Compound; Symmetry; Functional; Result
Sr3ZnGe2; Pnma; r2SCAN; "average Bader volume of Sr 22.7 Å^3; average Bader volume of Zn 23.5 Å^3; average Bader volume of Ge 43.7 Å^3"
Sc3Mg6Ag; P21/m; r2SCAN; "average Bader volume of Sc 19.1 Å^3; average Bader volume of Mg 20.7 Å^3; average Bader volume of Ag 39.5 Å^3"
KNa2UBr6; R3; r²SCAN+U; "average Bader volume of K 22.4 Å^3; average Bader volume of Na 10.0 Å^3; average Bader volume of U 23.4 Å^3; average Bader volume of Br 44.9 Å^3"
La5Pt2O12; C2/m; r2SCAN; "average Bader volume of La 19.0 Å^3; average Bader volume of Pt 12.4 Å^3; average Bader volume of O 14.5 Å^3"
LaScAu4; P4/mmm; r2SCAN; "average Bader volume of La 20.1 Å^3; average Bader volume of Sc 10.8 Å^3; average Bader volume of Au 23.7 Å^3"
Ba7Pt(BO3)6; R-3; r2SCAN; "average Bader volume of Ba 24.0 Å^3; average Bader volume of Pt 13.3 Å^3; average Bader volume of B 1.7 Å^3; average Bader volume of O 15.5 Å^3"
Tl2HfSb2O6; C2/m; r²SCAN+rVV10; "average Bader volume of Tl 27.0 Å^3; average Bader volume of Hf 10.1 Å^3; average Bader volume of Sb 19.6 Å^3; average Bader volume of O 14.6 Å^3"
CoPt2Te6; C2/m; r²SCAN+rVV10; "average Bader volume of Co 12.2 Å^3; average Bader volume of Pt 20.4 Å^3; average Bader volume of Te 30.2 Å^3"
LaCoAl; Pbcm; r2SCAN; "average Bader volume of La 23.6 Å^3; average Bader volume of Co 22.6 Å^3; average Bader volume of Al 13.8 Å^3"
Sb16S3; R-3m; r²SCAN+rVV10; "average Bader volume of Sb 29.5 Å^3; average Bader volume of S 25.7 Å^3"
Y2NiPd; Pmc21; r2SCAN; "average Bader volume of Y 16.6 Å^3; average Bader volume of Ni 24.0 Å^3; average Bader volume of Pd 27.6 Å^3"
C12H10CrO3S; P21; r²SCAN+rVV10; "average Bader volume of Cr 8.8 Å^3; average Bader volume of H 6.5 Å^3; average Bader volume of C 9.7 Å^3; average Bader volume of O 19.5 Å^3; average Bader volume of S 28.2 Å^3"
SrNiOS; P4/nmm; r2SCAN; "average Bader volume of Sr 17.3 Å^3; average Bader volume of Ni 10.4 Å^3; average Bader volume of O 13.1 Å^3; average Bader volume of S 28.0 Å^3"
RhAuZn2; P4/mmm; r2SCAN; "average Bader volume of Rh 16.7 Å^3; average Bader volume of Au 18.7 Å^3; average Bader volume of Zn 10.9 Å^3"
Pt2CuAg; R-3m; r2SCAN; "average Bader volume of Pt 16.9 Å^3; average Bader volume of Cu 10.8 Å^3; average Bader volume of Ag 14.7 Å^3"
C7H8MnN4O3; P-1; r²SCAN+rVV10; "average Bader volume of Mn 10.1 Å^3; average Bader volume of C 9.3 Å^3; average Bader volume of O 15.8 Å^3; average Bader volume of N 13.2 Å^3; average Bader volume of H 4.4 Å^3"
Sc3CrMn8; P1; r2SCAN; "average Bader volume of Sc 12.1 Å^3; average Bader volume of Cr 17.2 Å^3; average Bader volume of Mn 18.4 Å^3"
V3CrPt12; P4/mmm; r2SCAN; "average Bader volume of V 9.1 Å^3; average Bader volume of Cr 9.7 Å^3; average Bader volume of Pt 16.6 Å^3"
NaPdInF6; P-31c; r2SCAN; "average Bader volume of Na 8.5 Å^3; average Bader volume of Pd 15.4 Å^3; average Bader volume of In 11.4 Å^3; average Bader volume of F 15.5 Å^3"
YSc2Zn2; Cmcm; r2SCAN; "average Bader volume of Y 18.0 Å^3; average Bader volume of Sc 15.7 Å^3; average Bader volume of Zn 27.4 Å^3"
La3SnO; Imm2; r²SCAN+rVV10; "average Bader volume of La 27.5 Å^3; average Bader volume of Sn 43.6 Å^3; average Bader volume of O 13.4 Å^3"
Y4AlTe; Pnma; r2SCAN; "average Bader volume of Y 22.6 Å^3; average Bader volume of Al 41.9 Å^3; average Bader volume of Te 43.0 Å^3"
Zn8Si; I4/mmm; r2SCAN; "average Bader volume of Zn 14.0 Å^3; average Bader volume of Si 17.9 Å^3"
Hf4Zn2Al5; P2/m; r2SCAN; "average Bader volume of Hf 16.8 Å^3; average Bader volume of Zn 18.2 Å^3; average Bader volume of Al 18.3 Å^3"